Formula & Symmetry & Case & Theory & Remark & Result \\
\hline
monoclinic Al$_{12}$Pd$_7$ & Pm & - & r2SCAN & - & energy of formation -0.70 eV per atom \\
sulvanite-type Cu$_3$VSe$_4$ (100) deposited on monoclinic Al$_2$O$_3$ (100) & - & - & r2SCAN+rVV10 & - & shortest distance across 1.93 Å \\
MgMnCo2C & P4/mmm & - & r2SCAN & - & energy of formation 0.02 eV per atom \\
Cc Cu2SiS3(010) on Pnma Sr3GeO(100) & - & - & r2SCAN+rVV10 & - & work of separation 1.41 J/m²; shortest distance across 2.52 Å; interface dipole 2.51 eV \\
tetragonal AuMg$_2$SrGe & I4mm & - & r2SCAN & - & quadrupole coupling size (Mg) 1.11 MHz; highest NQR line (Mg) 0.300 MHz; field gradient Vzz (Ge) 7.44 ×10²¹ V/m²; field gradient's asymmetry (Ge) 0.00; quadrupole coupling size (Ge) 35.2 MHz; highest NQR line (Ge) 5.87 MHz \\
SrLaS2F & P4/nmm & - & r2SCAN & - & energy above hull 122 meV/atom; cohesive energy 5.44 eV/atom; density 4.23 g/cm³ \\
tetragonal Ca$_2$GeB$_2$O$_7$ & P$\bar{4}$2$_1$m & p-type conduction & HSE06 + SOC & The holes are so heavy that they may hop rather than move in bands, which the calculation assumes & Seebeck coefficient at 900 K (doping 1e+18 per cm³) 910 μV/K; Seebeck coefficient at 900 K (doping 1e+19 per cm³) 711 μV/K; Seebeck coefficient at 900 K (doping 1e+20 per cm³) 513 μV/K; Seebeck coefficient at 900 K (doping 1e+21 per cm³) 315 μV/K \\
monoclinic Sn$_3$Ag$_2$Te$_4$ & C2/m & - & r2SCAN+rVV10 shifted to the HSE06 gap & - & refractive index at 589 nm (along b) 4.68; refractive index at 589 nm (at 8° from a) 4.74; refractive index at 589 nm (nearly perpendicular to the ab plane) 4.99 \\